First-principles data

Task: estimate the r²SCAN result for La2Pd4In3 (Cmce).
Answer: unit-cell volume (36 atoms) 780.1 Å³ and volume per atom 21.67 Å³

Task: estimate the r²SCAN result for θ-TaN.
Answer: unit-cell volume (2 atoms) 21.54 Å³

Task: estimate the r²SCAN result for Pb₂NpO₅ (Immm).
Answer: unit-cell volume (16 atoms) 262.1 Å³ and volume per atom 16.38 Å³

Task: estimate the r²SCAN result for Li2AuGa3 (P3m1).
Answer: unit-cell volume 99.90 Å³ and number of formula units Z 1